First-principles data

potassium gadolinium gold selenide (KGdAuSe3) [Cmcm, No. 63] was studied in r²SCAN+rVV10, where its E above hull equals 124 meV per atom, its cohesive energy (E_coh) equals 4.11 eV/atom, its electronic density of states at the Fermi level N(EF) equals 0.60 per eV per atom, its bare Sommerfeld coefficient equals 8.52 mJ/(mol K²), its density equals 6.49 g cm⁻³ and its formation energy E_f calculated with spin–orbit coupling (SOC) equals -1.258 eV/atom.
ruthenium bismuth arsenide (RuBiAs) [P2_1/c, No. 14] was studied in r2SCAN, where its E above hull equals 88 meV per atom, its cohesive energy (E_coh) equals 3.95 eV/atom, its electronic density of states at the Fermi level N(EF) equals 0.49 per eV per atom, its bare Sommerfeld coefficient equals 3.48 mJ/(mol K²), its density equals 10.04 g cm⁻³ and its formation energy E_f calculated with spin–orbit coupling (SOC) equals -0.121 eV/atom.
strontium platinum bromide (Sr2PtBr) [P2_1/m, No. 11] was studied in r²SCAN+rVV10, where its E above hull equals 7 meV per atom, its cohesive energy (E_coh) equals 4.26 eV/atom, its electronic density of states at the Fermi level N(EF) equals 0.38 per eV per atom, its bare Sommerfeld coefficient equals 3.56 mJ/(mol K²), its density equals 6.32 g cm⁻³ and its formation energy E_f calculated with spin–orbit coupling (SOC) equals -1.356 eV/atom.
Within PET-OMat, anharmonic (SCPH), at 300 K, on a structure that the potential relaxed and DFT didn't, Ge2 In2 O7 [C2/m, No. 12] (temperature: 300) is found to have a mean atomic volume at room temperature by SCPH with a machine-learned force field (MLFF) of 13.58 A^3/atom and a SCPH vibrational entropy S_vib at room temperature (MLIP) of 234 J/(mol K).